r2SCAN run on cubic YRu4As12 [Im-3, No. 204] finished: field gradient Vzz (Y) = 0.00 ×10²¹ V/m², field gradient Vzz (Ru) = 7.73 ×10²¹ V/m², field gradient's asymmetry (Ru) = 0.00, quadrupole coupling size (Ru) = 86.0 MHz, highest NQR line (Ru) = 25.8 MHz, field gradient Vzz (As) = -14.2 ×10²¹ V/m²
r2SCAN run on tetragonal Mg4Ir3Cu [I4/mmm, No. 139] finished: field gradient Vzz (Mg) = -0.62 ×10²¹ V/m², field gradient's asymmetry (Mg) = 0.50, quadrupole coupling size (Mg) = 2.96 MHz, highest NQR line (Mg) = 0.851 MHz, field gradient Vzz (Cu) = -0.67 ×10²¹ V/m², field gradient's asymmetry (Cu) = 0.00
r2SCAN+U+rVV10 run on monoclinic TlBiCuCl6 [C2, No. 5] finished: field gradient Vzz (Tl) = -1.61 ×10²¹ V/m², field gradient's asymmetry (Tl) = 0.89, field gradient Vzz (Bi) = 12.8 ×10²¹ V/m², field gradient's asymmetry (Bi) = 0.53, quadrupole coupling size (Bi) = 130 MHz, highest NQR line (Bi) = 21.2 MHz
r2SCAN run on monoclinic Rh6Ir2Zn [C2/m, No. 12] finished: field gradient Vzz (Zn) = 0.60 ×10²¹ V/m², field gradient's asymmetry (Zn) = 0.81, quadrupole coupling size (Zn) = 1.77 MHz, highest NQR line (Zn) = 0.483 MHz
r2SCAN run on FeRh3Sb8 [P2/m] finished: field gradient Vzz (Fe) = 4.37 ×10²¹ V/m², field gradient's asymmetry (Fe) = 0.46
r2SCAN run on tetragonal YRuIr2B [P4/mmm, No. 123] finished: field gradient Vzz (Y) = -0.95 ×10²¹ V/m², field gradient's asymmetry (Y) = 0.00, field gradient's asymmetry (Ru) = 0.00
r2SCAN+rVV10 run on triclinic C20H40CuN6O6 [P-1, No. 2] finished: field gradient Vzz (Cu) = -7.93 ×10²¹ V/m², field gradient's asymmetry (Cu) = 0.13, quadrupole coupling size (Cu) = 42.2 MHz, highest NQR line (Cu) = 21.1 MHz
r2SCAN run on tetragonal RbNa2NbO4 [I-42m, No. 121] finished: field gradient Vzz (Rb) = -0.55 ×10²¹ V/m², field gradient's asymmetry (Rb) = 0.00, quadrupole coupling size (Rb) = 1.77 MHz, highest NQR line (Rb) = 0.886 MHz, field gradient Vzz (Na) = 1.96 ×10²¹ V/m², field gradient's asymmetry (Na) = 0.00
r2SCAN run on BaRhPF [P4/nmm] finished: field gradient Vzz (P) = -2.13 ×10²¹ V/m², field gradient's asymmetry (P) = 0.00, field gradient Vzz (F) = 1.76 ×10²¹ V/m², field gradient's asymmetry (F) = 0.00
r2SCAN run on hexagonal Ba4Nb2O9 [P6_3/m, No. 176] finished: field gradient Vzz (Nb) = 6.57 ×10²¹ V/m², field gradient's asymmetry (Nb) = 0.00, quadrupole coupling size (Nb) = 50.8 MHz, highest NQR line (Nb) = 8.47 MHz
r2SCAN+rVV10 run on C15H15NO3S [P-1] finished: field gradient Vzz (N) = -8.46 ×10²¹ V/m², field gradient's asymmetry (N) = 0.44, quadrupole coupling size (N) = 4.18 MHz, highest NQR line (N) = 3.60 MHz, field gradient Vzz (S) = 5.83 ×10²¹ V/m², field gradient's asymmetry (S) = 0.27
r2SCAN run on hexagonal Ba2LaAg6 [P6/mmm, No. 191] finished: field gradient Vzz (Ba) = 4.63 ×10²¹ V/m², field gradient's asymmetry (Ba) = 0.00, quadrupole coupling size (Ba) = 26.4 MHz, highest NQR line (Ba) = 13.2 MHz, field gradient Vzz (La) = -3.36 ×10²¹ V/m², field gradient's asymmetry (La) = 0.00